Computed values

| formula | symmetry | theory | result |
|---|---|---|---|
| Cs2PbSnI6 | #123 | r2SCAN+rVV10 | Cs 5p electron count per atom (filled states) 6.0; band center ε_5p − E_VBM of occupied Cs states -9.28 eV; Pb 6s electron count per atom (filled states) 1.9; band center ε_6s − E_VBM of occupied Pb states -8.17 eV; Pb 6p electron count per atom (filled states) 1.7; Sn 5s electron count per atom (filled states) 1.9 |
| RbIn2AcCl6 | #146 | r2SCAN+rVV10 | Ac 5f electron count per atom (filled states) 0.4; band center ε_5f − E_VBM of occupied Ac states -2.51 eV; Cl 3p electron count per atom (filled states) 5.5; band center ε_3p − E_VBM of occupied Cl states -2.49 eV |
| TbAuSn | #186 | r2SCAN | Sn 5p electron count per atom (filled states) 3.1; mean energy of the filled tin 5p states measured from the Fermi level -3.25 eV |
| C4H12Cu3Mo2N2O10 | P-1 | r2SCAN+U+rVV10 | N 2p electron count per atom (filled states) 3.8; band center ε_2p − E_VBM of occupied N states -5.88 eV; H 1s electron count per atom (filled states) 0.6; band center ε_1s − E_VBM of occupied H states -5.96 eV; Cu 3d electron count per atom (filled states) 9.2; band center ε_3d − E_VBM of occupied Cu states -2.26 eV |
| BaSrAu4 | P6/mmm | r2SCAN | Ba 5p electron count per atom (filled states) 6.0; mean energy of the filled barium 5p states measured from the Fermi level -14.05 eV; Au 5d electron count per atom (filled states) 9.8; mean energy of the filled gold 5d states measured from the Fermi level -4.45 eV |
| La2Pt3ZnSi4 | P-4m2 | r2SCAN | Zn 3d electron count per atom (filled states) 9.9; mean energy of the filled zinc 3d states measured from the Fermi level -7.64 eV; Si 3p electron count per atom (filled states) 3.0; mean energy of the filled silicon 3p states measured from the Fermi level -3.69 eV |
| Au5Ga2Sn2 | #12 | r2SCAN | Sn 5s electron count per atom (filled states) 1.7; mean energy of the filled tin 5s states measured from the Fermi level -6.93 eV; Sn 5p electron count per atom (filled states) 2.5; mean energy of the filled tin 5p states measured from the Fermi level -3.62 eV |
| Ca3ZnGa2 | #123 | r2SCAN | Zn 3d electron count per atom (filled states) 10; mean energy of the filled zinc 3d states measured from the Fermi level -7.22 eV; Ga 4s electron count per atom (filled states) 1.6; mean energy of the filled gallium 4s states measured from the Fermi level -5.81 eV; Ga 4p electron count per atom (filled states) 2.8; mean energy of the filled gallium 4p states measured from the Fermi level -1.42 eV |
| MgCo2Ge | Fm-3m | r2SCAN | Co 3d electron count per atom (filled states) 8.1; mean energy of the filled cobalt 3d states measured from the Fermi level -1.93 eV; Ge 4s electron count per atom (filled states) 1.5; mean energy of the filled germanium 4s states measured from the Fermi level -10.01 eV; Ge 4p electron count per atom (filled states) 3.5; mean energy of the filled germanium 4p states measured from the Fermi level -4.52 eV |
| HfZrBiSb | #164 | r2SCAN+rVV10 | Hf 5d electron count per atom (filled states) 3.1; mean energy of the filled hafnium 5d states measured from the Fermi level -2.72 eV; Zr 4d electron count per atom (filled states) 3.2; mean energy of the filled zirconium 4d states measured from the Fermi level -2.50 eV; Bi 6s electron count per atom (filled states) 1.6; mean energy of the filled bismuth 6s states measured from the Fermi level -11.56 eV |
| ZrCuAgZn | #216 | r2SCAN | Zr 4d electron count per atom (filled states) 3.6; mean energy of the filled zirconium 4d states measured from the Fermi level -2.11 eV; Cu 3d electron count per atom (filled states) 9.7; mean energy of the filled copper 3d states measured from the Fermi level -3.11 eV; Ag 4d electron count per atom (filled states) 9.7; mean energy of the filled silver 4d states measured from the Fermi level -5.60 eV |
| Cs2AgBaBr5 | #36 | r2SCAN+rVV10 | Cs 5p electron count per atom (filled states) 6.0; band center ε_5p − E_VBM of occupied Cs states -6.99 eV; Ag 4d electron count per atom (filled states) 9.9; band center ε_4d − E_VBM of occupied Ag states -2.11 eV; Ba 5p electron count per atom (filled states) 6.0; band center ε_5p − E_VBM of occupied Ba states -11.94 eV |
| YAsS4 | #2 | r2SCAN+rVV10 | Y 4d electron count per atom (filled states) 1.7; As 4s electron count per atom (filled states) 1.4; band center ε_4s − E_VBM of occupied As states -12.83 eV; As 4p electron count per atom (filled states) 2.7; S 3p electron count per atom (filled states) 4.5; band center ε_3p − E_VBM of occupied S states -2.07 eV |
| CsSnSeS2 | P-1 | r2SCAN+rVV10 | Cs 5p electron count per atom (filled states) 6.0; band center ε_5p − E_VBM of occupied Cs states -7.69 eV; Sn 5s electron count per atom (filled states) 1.2; band center ε_5s − E_VBM of occupied Sn states -7.82 eV; Sn 5p electron count per atom (filled states) 2.0; Se 4p electron count per atom (filled states) 4.4 |
| La3AlGe3 | #44 | r2SCAN | Ge 4s electron count per atom (filled states) 1.3; mean energy of the filled germanium 4s states measured from the Fermi level -8.79 eV; Ge 4p electron count per atom (filled states) 2.8; mean energy of the filled germanium 4p states measured from the Fermi level -2.75 eV |
| C22H32N2O11 | #1 | r2SCAN+rVV10 | C 2p electron count per atom (filled states) 2.7; band center ε_2p − E_VBM of occupied C states -4.26 eV; H 1s electron count per atom (filled states) 0.6; band center ε_1s − E_VBM of occupied H states -5.36 eV; O 2p electron count per atom (filled states) 4.7; band center ε_2p − E_VBM of occupied O states -3.19 eV |
| LiPaSn2S5 | #36 | r2SCAN+rVV10 | Pa 6d electron count per atom (filled states) 2.7; Pa 5f electron count per atom (filled states) 1.6; band center ε_5f − E_VBM of occupied Pa states -2.25 eV; Sn 5s electron count per atom (filled states) 1.8; band center ε_5s − E_VBM of occupied Sn states -5.50 eV; Sn 5p electron count per atom (filled states) 1.6 |
| C12H15NO6 | #4 | r2SCAN+rVV10 | C 2p electron count per atom (filled states) 2.6; band center ε_2p − E_VBM of occupied C states -4.82 eV; H 1s electron count per atom (filled states) 0.6; band center ε_1s − E_VBM of occupied H states -5.15 eV; O 2p electron count per atom (filled states) 4.4; band center ε_2p − E_VBM of occupied O states -3.35 eV |
| SrPd12 | #139 | r2SCAN | Pd 4d electron count per atom (filled states) 9.3; mean energy of the filled palladium 4d states measured from the Fermi level -2.38 eV |